DFT results

[hybrid DFT (HSE06)] BeSnAsP in Cc: total magnetic moment = 0.00 μB/formula unit
[DFT (r2SCAN)] beta-MgPd₃ in Pm3̄m: net magnetic moment = 0.00 μB per formula unit
[HSEsol] Li₄Al₂Ti₅Nb₄O₂₅ in P1: net magnetic moment = 0.00 μB per formula unit
[DFT (r2SCAN)] CaCoZn11 in C2/m: total magnetic moment per formula unit = 0.00 μB
[DFT (r2SCAN)] MnCo₃ in P4/mmm: total spin moment = 9.03 μB per formula unit
[DFT (PBE)] CsCaMn4As4 in P4/mmm: magnetic moment per formula unit = 0.00 μB
[rSCAN] Fe₄Co₃PdB₄ in Amm2 (remark: another spin order may be lower): net moment m per formula unit = 13.67 μB
[DFT (r2SCAN)] FeCoPt in I4mm: magnetic moment = 5.13 μB/formula unit
[DFT (r2SCAN)] HfTiCr₂Mn₂ in Imm2 (remark: the magnetic order is undecided): net moment = 0.03 μB/formula unit
[HSEsol] LuIn31Se32S16 in Cm: magnetic moment = 0.00 μB/formula unit
[DFT (r2SCAN)] Ta₅Co in Cmmm: net moment = 0.00 μB/formula unit
[r2SCAN+U] Sr₇CaMnFe₇O₂₄ in R3m: net magnetic moment = 31.01 μB per formula unit